Simulation summary

1. inverse perovskite barium lithium fluoride: MS2 unit cell volume 63.32 Å³, number of formula units Z 1
2. triclinic Ag4S3Se5Si2Zn2 (P1): PBEsol unit cell volume 354.9 Å³, number of atoms in the cell 16